Calculated properties

## orthorhombic YbBr2 (ytterbium dibromide) (space group Pnnm, No. 58)
r2SCAN shifted to the HSE06 gap + SOC results
refractive index at 589 nm (along a): 1.93
refractive index at 589 nm (along b): 1.96
refractive index at 589 nm (along c): 2.04

## triclinic YPSe3S (space group P-1, No. 2)
r2SCAN+rVV10 results
mean electron mass: 0.89 m_e

## tetragonal Y2ZnGa2 (space group P4/mbm, No. 127)
r²SCAN results
plasma frequency: 3.65 eV
rms Fermi velocity: 5.29 ×10⁵ m/s
resistivity times mean free path: 20.5 ×10⁻¹⁶ Ω m²
lowest plasma frequency: 3.42 eV
highest plasma frequency: 3.75 eV
resistivity times mean free path along best axis: 20.4 ×10⁻¹⁶ Ω m²

## orthorhombic Hf2RhIrGe2 (space group Pmc2_1, No. 26)
r²SCAN results
interband ε2 (0.5 eV): 22
interband ε2 (0.75 eV): 13
interband ε2 (1 eV): 13
interband ε2 (1.25 eV): 29
interband ε2 (1.5 eV): 24
interband ε2 (2 eV): 22

## hexagonal InGaTe2 (space group P6_3mc, No. 186)
HSEsol results
calculated least direct gap: 1.02 eV
density: 5.57 g/cm³
energy above competing phases: 23 meV/atom

## orthorhombic Ag3SiF8 (space group C222, No. 21)
r²SCAN results
mean Bader basin volume (Ag): 20.0 Å³
mean Bader basin volume (Si): 2.3 Å³
mean Bader basin volume (F): 14.7 Å³

## orthorhombic Sr2ZnAsP (space group Cmc2_1, No. 36), free carriers (electrons)
r2SCAN + SOC results
highest power factor over relaxation time (300 K): 6.5 ×10¹⁰ W/(m K² s)
highest power factor over relaxation time (600 K): 18 ×10¹⁰ W/(m K² s)
highest power factor over relaxation time (900 K): 31 ×10¹⁰ W/(m K² s)

## beta-tungsten monoboride, rhenium on the tungsten site (Re_W), sublattice concentration 1/14
r²SCAN results
substitution energy: 0.56 eV

## orthorhombic Ni8Si16H (space group Imm2, No. 44), nonmagnetic calculation
r²SCAN results
density: 4.78 g/cm³
states at Fermi level: 0.283 per eV per atom

## monoclinic Hf2NiGa3 (space group Cm, No. 8)
r²SCAN results
elastic constant (C46): -5.4 GPa

## SrCaAg3 (space group Cmcm)
r²SCAN results
plasma frequency: 4.45 eV
rms Fermi velocity: 6.62 ×10⁵ m/s
resistivity times mean free path: 17.5 ×10⁻¹⁶ Ω m²
lowest plasma frequency: 3.86 eV
highest plasma frequency: 5.10 eV
resistivity times mean free path along best axis: 13.3 ×10⁻¹⁶ Ω m²

## trigonal BaMg2P2 (space group P-3m1, No. 164)
r2SCAN+rVV10 results
energy of formation: -1.13 eV/atom